Computed values

formula & space group & theory & result \\
\hline
parascandolaite (potassium magnesium fluoride) & - & DFT (PBEsol) & cell volume V 63.26 Å³; number of atoms in the cell 5; volume per atom 12.65 Å³ \\
SSe3TeZn5 & R3m, no. 160 & DFT (r2SCAN) & cell volume V (hexagonal axes) 696.0 Å³; number of formula units Z 3 \\
Cd2S2TeZn & P3m1, no. 156 & DFT (r2SCAN) & cell volume V (6 atoms) 158.4 Å³ \\
Cr2Rh9W & R3m, no. 160 & DFT (r2SCAN) & cell volume V (hexagonal axes) 495.0 Å³; number of atoms in the cell 36 \\
Nb8Se3Te & I4mm, no. 107 & r2SCAN+D3(BJ) & cell volume V 470.9 Å³; number of atoms in the cell 24; volume per atom 19.62 Å³ \\
CdHgS2 & I-42d & DFT (r2SCAN) & cell volume V (16 atoms) 411.3 Å³; volume per atom 25.70 Å³ \\
HgPbTe2 & P-4m2, no. 115 & DFT (LDA) & cell volume V (Z = 1) 156.1 Å³ \\
O2TiZr & P31m, no. 157 & DFT (r2SCAN) & cell volume V 138.8 Å³; number of formula units Z 3 \\
AlBAs2 & P-3m1 & PBE+D3(BJ) & cell volume V (Z = 2) 139.3 Å³ \\
Ga2InP3Y6 & C2/m, no. 12 & DFT (PBEsol) & cell volume V (24 atoms) 576.1 Å³ \\
Br5Cs4Tl & I4, no. 79 & DFT (PBEsol) & cell volume V 886.1 Å³; number of formula units Z 2 \\
CCoGd & P42/mmc, no. 131 & DFT (r2SCAN) & cell volume V 93.96 Å³; number of atoms in the cell 6; volume per atom 15.66 Å³ \\
CrMo5 & C2/m, no. 12 & DFT (PBEsol) & cell volume V 176.6 Å³; number of atoms in the cell 12; volume per atom 14.71 Å³ \\
MoTh2 & I4/mcm, no. 140 & r2SCAN+rVV10 & cell volume V (12 atoms) 314.3 Å³ \\
YRu2Ga2C & P4/mmm & PET-OMat-S (machine-learned potential) & cell volume V (6 atoms) 92.82 Å³ \\
Ni8Ti3Zr5 & I4/mmm, no. 139 & DFT (PBEsol) & cell volume V 475.2 Å³; number of formula units Z 2 \\
KSnF3 & Pnma & DFT (r2SCAN) & cell volume V 381.2 Å³; number of formula units Z 4 \\
BiLaO6V2 & R32, no. 155 & PET-OMat-S (machine-learned potential) & cell volume V (hexagonal axes, 30 atoms) 375.3 Å³ \\
Au2PbSb2 & Cmcm, no. 63 & DFT (PBE) & cell volume V 640.7 Å³; number of atoms in the cell 20 \\
Hf3Si8Zr & Amm2, no. 38 & SevenNet-l3i5 (machine-learned potential) & cell volume V 396.5 Å³; number of atoms in the cell 24 \\
MgCd2WO6 & R3 & HSEsol & cell volume V (hexagonal axes) 339.9 Å³; number of atoms in the cell 30 \\
I6MnTc & P-62m, no. 189 & r2SCAN+U+rVV10 & cell volume V (16 atoms) 581.3 Å³ \\
Ni2F5 & Cmmm & r2SCAN+U & cell volume V 179.2 Å³; number of atoms in the cell 14; volume per atom 12.80 Å³ \\
GePt8Si7 & Pm, no. 6 & DFT (PBEsol) & cell volume V 240.9 Å³; number of formula units Z 1; volume per atom 15.05 Å³ \\